We ran GGA-PBE on ZrNbC2 (P4/mmm) and found that its conventional cell volume (4 atoms) is 48.36 Å³.